Computed values

formula & space group & method & result \\
\hline
Lu2NiZn & Fm-3m & r²SCAN+rVV10 & unit-cell volume (16 atoms) 300.2 Å³ \\
NbZrHf2O8 & P-4m2 & SevenNet-l3i5 (machine-learned potential) & unit cell volume 137.2 Å³; number of formula units Z 1 \\
TiBeN2 & P3m1 & r²SCAN & unit-cell volume (4 atoms) 35.36 Å³ \\
TlK2PBr6 & R-3 & AM05 & volume of the unit cell (hexagonal axes) 1086 Å³; number of formula units Z 3; volume per atom 36.20 Å³ \\